Simulation summary

* NbCs$_3$OS$_3$ (R3m, no. 160): r2SCAN+rVV10 E$_{hull}$ 0.0 meV per atom, cohesive energy 4.40 eV/atom, volumetric mass density 3.84 g/cm^3
* RbPbNpCl6 (P-31c): r2SCAN+rVV10 E$_{hull}$ 89 meV per atom, cohesive energy 3.91 eV/atom, volumetric mass density 3.95 g/cm^3, ΔE$_f$ with SOC -1.954 eV/atom
* Zn$_2$MgK$_2$Se$_4$ (C2/m, no. 12): r2SCAN+rVV10 E$_{hull}$ 0.0 meV per atom, cohesive energy 3.18 eV/atom, volumetric mass density 4.12 g/cm^3
* RbCaPbF7 (Cmcm): r2SCAN E$_{hull}$ 0.0 meV per atom, cohesive energy 4.17 eV/atom, volumetric mass density 4.60 g/cm^3, ΔE$_f$ with SOC -2.965 eV/atom
* silver ferrite (AgFeO$_2$) (C2/c, no. 15): r2SCAN+U E$_{hull}$ 54 meV per atom, volumetric mass density 6.60 g/cm^3; vs measured: AgFeO2 (delafossite, R-3m): density = 6.39 g/cm³ (single crystal, Berman balance in toluene)
* C$_{14}$H$_{16}$O$_2$ (P2$_1$, no. 4): r2SCAN+rVV10 E$_{hull}$ 150 meV per atom, cohesive energy 4.89 eV/atom, volumetric mass density 1.39 g/cm^3
* C14H10HgN6S2 (C2/c): r2SCAN+rVV10 E$_{hull}$ 309 meV per atom, cohesive energy 4.93 eV/atom, volumetric mass density 2.17 g/cm^3, ΔE$_f$ with SOC 0.128 eV/atom
* C$_6$H$_5$Cl$_2$N (P2$_1$/c, no. 14): r2SCAN+rVV10 E$_{hull}$ 274 meV per atom, cohesive energy 4.79 eV/atom, volumetric mass density 1.70 g/cm^3